First-principles data

Q: What does r2SCAN+U+rVV10 give for CoLi4SbO6 (space group No. 5)?
A: The unit-cell volume is 209.3 Å³, the number of atoms in the cell is 24 and the volume per atom is 8.720 Å³.

Q: What does DFT-r2SCAN give for Li6Ir2O7 (space group C2/m)?
A: The unit-cell volume is 324.9 Å³ and the number of formula units Z is 2.

Task: estimate the DFT-r2SCAN result for Pd5Pt5Au2 (space group P-1).
Answer: unit-cell volume 185.8 Å³, number of formula units Z 1 and volume per atom 15.48 Å³

Q: What does PBE+U give for NiKGeO4 (space group No. 9)?
A: The unit-cell volume (28 atoms) is 459.2 Å³.

Q: What does r2SCAN+rVV10 give for bismuth oxysulphide (Bi2O2S) (space group No. 139)?
A: The unit-cell volume (10 atoms) is 174.8 Å³ and the volume per atom is 17.48 Å³.

Task: estimate the TM result for SnCs2Cl4IBr (space group No. 107).
Answer: unit-cell volume (18 atoms) 597.0 Å³

Task: estimate the PET-OMAD-S+D3(BJ) (machine-learned potential) result for chalcopyrite silver indium diselenide.
Answer: unit-cell volume 422.2 Å³, number of formula units Z 4 and volume per atom 26.39 Å³

Task: estimate the DFT-PBEsol result for RhKRb2F6 (space group No. 225).
Answer: unit-cell volume 699.6 Å³ and number of formula units Z 4

Q: What does DFT-r2SCAN give for ZnAu3Pd4 (space group No. 123)?
A: The unit-cell volume is 126.1 Å³, the number of atoms in the cell is 8 and the volume per atom is 15.76 Å³.

Task: estimate the DFT-r2SCAN result for ZrSr2GeO6 (space group No. 225).
Answer: unit-cell volume (Z = 4) 499.7 Å³ and volume per atom 12.49 Å³

Task: estimate the rev-vdW-DF2 result for Hf2Sn2Se5S3 (space group Cm).
Answer: unit-cell volume 605.4 Å³, number of formula units Z 2 and volume per atom 25.23 Å³

Q: What does DFT-r2SCAN give for C15 PuNi2 (space group Fd-3m)?
A: The unit-cell volume (24 atoms) is 354.8 Å³.

Q: What does r2SCAN+U+rVV10 give for Fe12CsSi16O48 (space group No. 1)?
A: The unit-cell volume (Z = 1) is 982.5 Å³.

Q: What does DFT-PBEsol give for K3AuSe2 (space group R-3c)?
A: The unit-cell volume (hexagonal axes, Z = 6) is 1226 Å³ and the volume per atom is 34.07 Å³.

Q: What does DFT-r2SCAN give for LuCoSi (space group Pnma)?
A: The unit-cell volume (12 atoms) is 188.4 Å³.

Task: estimate the DFT-r2SCAN result for Cd4Ag5Mg (space group No. 123).
Answer: unit-cell volume 185.9 Å³ and number of formula units Z 1

Q: What does DFT-PBEsol give for Sn4SbAs2 (space group No. 121)?
A: The unit-cell volume is 413.5 Å³, the number of formula units Z is 2 and the volume per atom is 29.53 Å³.

Task: estimate the r2SCAN+rVV10 result for Cs2Cu2ZrTe4 (space group C222).
Answer: unit-cell volume 595.6 Å³ and number of atoms in the cell 18

Task: estimate the DFT-PBEsol result for B2 CuTi.
Answer: unit-cell volume (2 atoms) 28.13 Å³

Task: estimate the DFT-HSE06 result for Sr4CaCdO6 (space group C2/m).
Answer: unit-cell volume (24 atoms) 378.4 Å³ and volume per atom 15.77 Å³

Q: What does PBE+U give for ordered Mg0.5Zn0.5O (space group No. 31)?
A: The unit-cell volume is 98.22 Å³ and the number of atoms in the cell is 8.

Q: What does DFT-r2SCAN give for ReNb (space group No. 227)?
A: The unit-cell volume is 257.1 Å³ and the number of formula units Z is 8.

Task: estimate the PBE+U result for NiFeTl2O4 (space group No. 15).
Answer: unit-cell volume 435.8 Å³, number of atoms in the cell 32 and volume per atom 13.62 Å³

Task: estimate the DFT-r2SCAN result for GaCdNi3S2 (space group No. 166).
Answer: unit-cell volume (hexagonal axes, Z = 3) 319.8 Å³

Q: What does DFT-PBEsol give for Hf2CB (space group No. 166)?
A: The unit-cell volume (hexagonal axes) is 155.0 Å³ and the number of formula units Z is 3.

Q: What does DFT-HSE06 give for CaGd2BeAl2Si2O12 (space group I41/acd)?
A: The unit-cell volume (Z = 8) is 1678 Å³.

Task: estimate the SevenNet-0 (machine-learned potential) result for TiPdNiAu (space group I-4m2).
Answer: unit-cell volume (8 atoms) 117.9 Å³ and volume per atom 14.74 Å³

Q: What does PET-MAD-S 1.6 (machine-learned potential) give for CdAu4K2S4 (space group No. 72)?
A: The unit-cell volume is 1105 Å³, the number of atoms in the cell is 44 and the volume per atom is 25.12 Å³.

Task: estimate the DFT-r2SCAN result for PdHfSrAs2 (space group No. 119).
Answer: unit-cell volume (Z = 2) 229.5 Å³ and volume per atom 22.95 Å³

Q: What does DFT-r2SCAN give for Ru2Co4MnB5 (space group No. 164)?
A: The unit-cell volume (Z = 1) is 113.8 Å³.

Q: What does MACE-MPA-0 (machine-learned potential) give for VHfSi4 (space group No. 38)?
A: The unit-cell volume is 175.3 Å³ and the number of atoms in the cell is 12.

Task: estimate the DFT-HSE06 result for Al4Si3O12 (space group No. 51).
Answer: unit-cell volume (38 atoms) 356.4 Å³